Task: estimate the r2SCAN + SOC result for mobile electrons in rhombohedral Li4Ta3NbO12 (R3, rhombohedral).
Answer: Seebeck coefficient at 900 K (doping 1e+18 per cm³) -807 μV/K, Seebeck coefficient at 900 K (doping 1e+19 per cm³) -609 μV/K, Seebeck coefficient at 900 K (doping 1e+20 per cm³) -410 μV/K and Seebeck coefficient at 900 K (doping 1e+21 per cm³) -211 μV/K

Task: estimate the r2SCAN + SOC result for electrons in chalcopyrite CdGeAs2 (I-42d) (remark: The undoped crystal's own electrons and holes change the coefficient by 10 μV/K or more up to 10¹⁸ per cm³ at 600 K and up to 10¹⁸ at 900 K, and the second set's often at heavier doping and lower temperature too. Those values hang on the gap, and on giving electrons and holes the same relaxation time. r2SCAN usually makes a gap too narrow. HSE06 gives these bands a gap of 0.52 eV).
Answer: Seebeck coefficient at 900 K (doping 1e+18 per cm³) -102 μV/K and Seebeck coefficient at 900 K (doping 1e+19 per cm³) -102 μV/K